First-principles data

crystal; symmetry; system; method; result
monoclinic PdCa3Si3; C2/m; -; r²SCAN; "energy above the hull (EAH) 10 meV per atom; cohesive energy per atom 4.17 eV atom⁻¹; D(EF) 0.31 per eV per atom; band-structure Sommerfeld coefficient γ_band 5.18 mJ/(mol K²); ρ 3.41 g/cm3"
FeNiRh6; P4/mmm; -; r²SCAN; "energy above the hull (EAH) 35 meV per atom; cohesive energy per atom 5.28 eV atom⁻¹; D(EF) 1.00 per eV per atom; band-structure Sommerfeld coefficient γ_band 18.96 mJ/(mol K²); ρ 11.4 g/cm3"
tetragonal Mg4SrGe3; P4/mmm; -; r²SCAN; "energy above the hull (EAH) 0.0 meV per atom; cohesive energy per atom 3.00 eV atom⁻¹; D(EF) 0.10 per eV per atom; band-structure Sommerfeld coefficient γ_band 1.92 mJ/(mol K²); ρ 3.70 g/cm3"
orthorhombic Rh6Mn5Si; Immm; -; r²SCAN; "energy above the hull (EAH) 0.0 meV per atom; cohesive energy per atom 5.02 eV atom⁻¹; D(EF) 0.45 per eV per atom; band-structure Sommerfeld coefficient γ_band 12.7 mJ/(mol K²); ρ 9.28 g/cm3"
monoclinic La4Sb2PN2; C2/m; -; r2SCAN+rVV10; "energy above the hull (EAH) 143 meV per atom; cohesive energy per atom 5.39 eV atom⁻¹; D(EF) 0.28 per eV per atom; band-structure Sommerfeld coefficient γ_band 5.94 mJ/(mol K²); ρ 5.40 g/cm3; ΔHf (incl. SOC) -1.435 eV atom⁻¹"
LaCo13; Fm-3c; -; r²SCAN; "cohesive energy per atom 4.68 eV atom⁻¹; D(EF) 0.87 per eV per atom; band-structure Sommerfeld coefficient γ_band 28.6 mJ/(mol K²); ρ 8.52 g/cm3"
Ag6Zn6In; Immm; -; r²SCAN; "energy above the hull (EAH) 26 meV per atom; cohesive energy per atom 2.21 eV atom⁻¹; D(EF) 0.22 per eV per atom; band-structure Sommerfeld coefficient γ_band 6.6 mJ/(mol K²); ρ 8.99 g/cm3"
TaNb2Sn; P4/mmm; -; r²SCAN; "energy above the hull (EAH) 58 meV per atom; cohesive energy per atom 6.15 eV atom⁻¹; D(EF) 0.69 per eV per atom; band-structure Sommerfeld coefficient γ_band 6.52 mJ/(mol K²); ρ 10.73 g/cm3; ΔHf (incl. SOC) -0.128 eV atom⁻¹"
orthorhombic Pt14RhSb; Cmmm; -; r²SCAN; "energy above the hull (EAH) 26 meV per atom; cohesive energy per atom 5.52 eV atom⁻¹; D(EF) 1.05 per eV per atom; band-structure Sommerfeld coefficient γ_band 39.7 mJ/(mol K²); ρ 19.55 g/cm3; ΔHf (incl. SOC) -0.028 eV atom⁻¹"
tetragonal Pt4Mo; I4/m; -1% (001) biaxial strain; PBEsol+DMFT; γel 10.350 mJ/(mol K²)
orthorhombic Ir4RhCo; Cmc2_1; -; r²SCAN; "energy above the hull (EAH) 46 meV per atom; cohesive energy per atom 6.41 eV atom⁻¹; D(EF) 0.95 per eV per atom; band-structure Sommerfeld coefficient γ_band 13.50 mJ/(mol K²); ρ 18.78 g/cm3; ΔHf (incl. SOC) 0.022 eV atom⁻¹"
orthorhombic AlCa3As3; Pnma; -; r²SCAN; "vib. entropy (50 K) 19.6 J/(mol K); vib. entropy (100 K) 72.8 J/(mol K); vib. entropy (200 K) 164.5 J/(mol K); vib. entropy (298 K) 227.5 J/(mol K); vib. entropy (600 K) 345.1 J/(mol K); vib. entropy (1000 K) 433.3 J/(mol K)"
Ti4Sb3; I-43d; -; r2SCAN, harmonic; "upper bound over lower bound of the lowest forbidden phonon frequency range (DFT-r2SCAN, 1 if there is none) 1.14; r2SCAN-calculated energy of zero-point motion 30.3 meV per atom; S_vib(298 K, r2SCAN) 236.6 J/(mol K)"
monoclinic La6Ge3SeS2; C2/m; -; r2SCAN+rVV10; "energy above the hull (EAH) 32 meV per atom; cohesive energy per atom 5.57 eV atom⁻¹; D(EF) 0.19 per eV per atom; band-structure Sommerfeld coefficient γ_band 5.3 mJ/(mol K²); ρ 5.75 g/cm3"
kesterite copper zinc germanium selenide (Cu2ZnGeSe4); -; -; r²SCAN; "Cv (T = 50 K) 68.8 J/(mol K); Cv (T = 100 K) 134.4 J/(mol K); Cv (T = 200 K) 178.4 J/(mol K); Cv (T = 298 K) 189.6 J/(mol K); Cv (T = 600 K) 196.8 J/(mol K); Cv (T = 1000 K) 198.4 J/(mol K)"
trigonal Al4CaAs4; P-3m1; -; a learned potential, quasi-harmonic to first order, at constant pressure, without any electrons' part, on a structure that the potential relaxed and DFT didn't; MLIP-predicted specific heat at constant pressure at 300 K 202.5 J/(mol K)
rhombohedral NiBi2GeO6; R3; -; r2SCAN+U; "Cv (T = 50 K) 40 J/(mol K); Cv (T = 100 K) 90 J/(mol K); Cv (T = 200 K) 164 J/(mol K); Cv (T = 298 K) 201 J/(mol K); Cv (T = 600 K) 235 J/(mol K); Cv (T = 1000 K) 244 J/(mol K)"
cubic PbTi3O; Pm-3m; -; PBEsol+DMFT; γel 46.395 mJ/(mol K²)
orthorhombic Ga2Pd4YLa; Pmc2_1; -; r²SCAN; "energy above the hull (EAH) 5 meV per atom; cohesive energy per atom 4.67 eV atom⁻¹; D(EF) 0.41 per eV per atom; band-structure Sommerfeld coefficient γ_band 7.76 mJ/(mol K²); ρ 8.65 g/cm3"
cubic CuNiTe; F-43m; -; PBEsol+DMFT; γel 4.191 mJ/(mol K²)
monoclinic Pu2PdLi3Se6; C2/m; -; r²SCAN; "energy above the hull (EAH) 75 meV per atom; cohesive energy per atom 3.89 eV atom⁻¹; D(EF) 0.13 per eV per atom; band-structure Sommerfeld coefficient γ_band 3.6 mJ/(mol K²); ρ 6.74 g/cm3; ΔHf (incl. SOC) -1.337 eV atom⁻¹"
hexagonal Sn2Rh4YLa; P-6m2; -; r²SCAN; "energy above the hull (EAH) 40 meV per atom; cohesive energy per atom 5.31 eV atom⁻¹; D(EF) 0.52 per eV per atom; band-structure Sommerfeld coefficient γ_band 9.76 mJ/(mol K²); ρ 9.02 g/cm3; ΔHf (incl. SOC) -0.771 eV atom⁻¹"
orthorhombic ordered BaTe0.2Se0.8; Immm; -; r2SCAN+rVV10; "vib. entropy (50 K) 16.4 J/(mol K); vib. entropy (100 K) 41.4 J/(mol K); vib. entropy (200 K) 73.2 J/(mol K); vib. entropy (298 K) 92.6 J/(mol K); vib. entropy (600 K) 127.0 J/(mol K); vib. entropy (1000 K) 152.4 J/(mol K)"
rhombohedral Sn2Fe3; R-3m; -3% (0001) biaxial strain; PBEsol+DMFT; γel 113.45 mJ/(mol K²)